Simulation summary

compound & symmetry & functional & remark & result \\
\hline
monoclinic NdYSbTe₃ & Pm & r2SCAN+rVV10 & - & cell volume (Z = 2) 351.4 Å³ \\
cubic InW₃ & Fm3̄m & DFT (PBEsol) & - & cell volume 266.1 Å³; number of atoms in the cell 16 \\
Bi2Th5S13 & P-3m1 & r2SCAN+rVV10 & - & cell volume (20 atoms) 580.4 Å³ \\
NaAuBr2 & R-3m & PET-OMat-S (machine-learned potential) & - & cell volume (hexagonal axes) 313.9 Å³; number of formula units Z 3 \\
tetragonal Mg₃CuAg₂ & P4/mmm & DFT (PBEsol) & - & cell volume (Z = 1) 101.0 Å³ \\
orthorhombic BaLaGaO₄ & Pnma & HSEsol & - & cell volume (Z = 4) 422.2 Å³ \\
orthorhombic Ga₂S₂Se & Imm2 & BEEF-vdW & - & cell volume 239.8 Å³; number of formula units Z 2; volume per atom 23.98 Å³ \\
cubic Pb₂ScBiO₆ & Fm3̄m & DFT (PBEsol) & - & cell volume 562.3 Å³; number of atoms in the cell 40; volume per atom 14.06 Å³ \\
rhombohedral KLiSb₂F₁₂ & R3̄m & DFT (PBEsol) & - & cell volume (hexagonal axes) 888.5 Å³; number of formula units Z 3 \\
Cu2CaSiS3Se & Cm & vdW-DF3-opt1 & - & cell volume 319.7 Å³; number of atoms in the cell 16; volume per atom 19.98 Å³ \\
SrMnP2O7 & P21/c & r2SCAN+U & - & cell volume (44 atoms) 579.9 Å³ \\
cubic calcium orthogermanate & Fd3̄m & r2SCAN+rVV10 & - & cell volume 717.4 Å³; number of atoms in the cell 56 \\
hexagonal YCo₃Cu₂ & P6/mmm & DFT (r2SCAN) & - & cell volume (Z = 1) 84.48 Å³ \\
trirutile cobalt antimonate & - & RPBE & - & cell volume (18 atoms) 216.9 Å³ \\
orthorhombic LiC & Immm & SCAN & - & cell volume (Z = 4) 92.57 Å³ \\
tetragonal Sn₄SSeTe₂ & P4mm & DFT (PBEsol) & - & cell volume 225.5 Å³; number of atoms in the cell 8; volume per atom 28.18 Å³ \\
orthorhombic NaNiVO₄ & Cmcm & PBE+U & - & cell volume 339.9 Å³; number of formula units Z 4 \\
trigonal CsKTeF₆ & P312 & SevenNet-l3i5 (machine-learned potential) & - & cell volume (9 atoms) 219.4 Å³; volume per atom 24.38 Å³ \\
monoclinic FeSn₂SbO₈ & P2 & r2SCAN+U & - & cell volume (Z = 1) 136.7 Å³; volume per atom 11.39 Å³ \\
ZrTa & P-3m1 & rSCAN & - & cell volume (4 atoms) 81.92 Å³; volume per atom 20.48 Å³ \\
orthorhombic Y₃Co₃Sn & Cmcm & hybrid DFT (HSE06) & doubtful: the cell isn't fully relaxed & cell volume 613.6 Å³; number of formula units Z 4 \\
rhombohedral ordered Cd₀.₄Zn₀.₆S & R3m & Stillinger-Weber (force field) & - & cell volume (hexagonal axes) 649.9 Å³; number of atoms in the cell 30 \\
orthorhombic MgSc₂In & Pmmm & MACE-MPA-0 (machine-learned potential) & - & cell volume (Z = 1) 91.85 Å³; volume per atom 22.96 Å³ \\
triclinic Ga₂Al₃SeI₉ & P1 & DFT (r2SCAN) & - & cell volume 676.0 Å³; number of formula units Z 1; volume per atom 45.07 Å³ \\
tetragonal AuAgIn₄ & P4/mmm & r2SCAN+SOC & - & cell volume 142.0 Å³; number of formula units Z 1; volume per atom 23.67 Å³ \\
orthorhombic Ga₃Al₁₁ & Immm & DFT (r2SCAN) & - & cell volume (Z = 2) 495.6 Å³ \\
hexagonal TaMoS₂Se₂ & P6̄m2 & PBE+D3(BJ) & - & cell volume 115.4 Å³; number of formula units Z 1 \\
Ti2S3 & C2/c & DFT (r2SCAN) & - & cell volume (Z = 8) 698.8 Å³ \\
CaRhGeSi2 & I4mm & DFT (r2SCAN) & - & cell volume (10 atoms) 177.9 Å³ \\
trigonal Cs₂K₂Ni₃In₅ & P3̄m1 & DFT (r2SCAN) & - & cell volume 517.8 Å³; number of formula units Z 1; volume per atom 43.15 Å³ \\
tetragonal Sr₂NiIrO₆ & I4/m & DFT (r2SCAN) & - & cell volume (20 atoms) 241.2 Å³; volume per atom 12.06 Å³ \\
3R-TaSe2 & R3m & r2SCAN+rVV10 & - & cell volume (hexagonal axes) 201.2 Å³; number of formula units Z 3 \\